{"formula": "CuY3O6", "sg": "P-1, No. 2", "case": "Cu_i, host decomposition products as atomic reservoirs", "xc": "r²SCAN with HSE06 band edges", "remark": "further charges may be stable", "midgap formation energy [eV]": 2.16}
{"formula": "CuRh4Sr2Sb3", "sg": "C222, No. 21", "case": "Au_Rh (site 1 of 3), site fraction 1/12", "xc": "HSE06 hybrid DFT", "mean density of states in a window of roughly ±0.4 eV centred on EF [states/eV per atom]": 0.469}
{"formula": "Ga8Cd2Sb8TeS", "sg": "Pm, No. 6", "xc": "DFT (PBEsol)", "energy of mixing ΔE_mix (reference states: CdGa4Sb4S and CdGa4Sb4Te, both in space group R3m) [meV/atom]": -0.432}
{"formula": "Pt12Mg3Si", "sg": "P4/mmm, No. 123", "xc": "r2SCAN meta-GGA", "ηQ(Si)": 0.00}
{"formula": "La3MnAlS7", "sg": "P63", "xc": "r2SCAN meta-GGA", "energy above the ground-state hull [meV/atom]": 0.0, "cohesive energy of the solid [eV atom⁻¹]": 5.34, "density [g/cm³]": 4.34}
{"formula": "Zn2BeMg2Te5", "sg": "I-4m2, No. 119", "case": "-2.4% [110] uniaxial strain, lateral dimensions fixed", "xc": "HSE06 hybrid DFT", "theoretical minimum vertical band gap [eV]": 2.788, "strain energy [meV/atom]": 3.575, "axial stress under uniaxial loading (tensile positive) [GPa]": -1.570}
{"formula": "Li2NaPS4", "sg": "I-42m, No. 121", "xc": "r2SCAN meta-GGA", "Li NQCC (absolute value) [MHz]": 0.120, "position of the highest-frequency peak in the lithium NQR spectrum [MHz]": 0.060, "principal EFG component Vzz at the P site [×10²¹ V/m²]": 0.192, "ηQ(P)": 0.00, "principal EFG component Vzz at the S site [×10²¹ V/m²]": 19.6, "ηQ(S)": 0.02}
{"formula": "Fe2AlO5B", "sg": "Pbam, No. 55", "xc": "r²SCAN+U", "remark": "the magnetic order is undecided", "highest magnetic moment on any atom [Bohr magnetons]": 3.40, "magnetization [T]": 0.55, "energy of the lowest non-ferromagnetic order relative to the ferromagnetic state [meV per magnetic atom]": -14}
{"formula": "Rh5Cr2Mo", "sg": "I4/mmm, No. 139", "xc": "r2SCAN meta-GGA", "mean atoms-in-molecules (AIM) charge on Mo [e]": 0.62, "mean atoms-in-molecules (AIM) charge on Cr [e]": 0.92, "mean atoms-in-molecules (AIM) charge on Rh [e]": -0.49}
{"formula": "SbSCl9", "sg": "C2/m, No. 12", "xc": "r²SCAN+rVV10", "principal EFG component Vzz at the S site [×10²¹ V/m²]": -16.5, "ηQ(S)": 0.00, "S NQCC (absolute value) [MHz]": 27.7, "position of the highest-frequency peak in the sulfur NQR spectrum [MHz]": 13.8}
{"formula": "ReDyB4", "sg": "Pbam, No. 55", "xc": "r2SCAN meta-GGA", "plasma frequency [eV]": 2.46, "vF,rms [×10⁵ m/s]": 3.06, "ρ0λ product [×10⁻¹⁶ Ω m²]": 27.1, "minimum plasma energy ħω_p [eV]": 1.85, "largest principal plasma frequency [eV]": 2.88, "resistivity × MFP along the best axis [×10⁻¹⁶ Ω m²]": 20.4}
{"formula": "AuCu2La3", "sg": "P-3m1, No. 164", "xc": "r2SCAN meta-GGA", "La 5d PDOS at EF (states/eV/La atom)": 0.90, "La 4f PDOS at EF (states/eV/La atom)": 0.13, "Cu 3d PDOS at EF (states/eV/Cu atom)": 0.12, "Au 5d PDOS at EF (states/eV/Au atom)": 0.091}